First-principles data

* Al₅CuW₂ (P4/mmm): r²SCAN E_form -0.17 eV atom⁻¹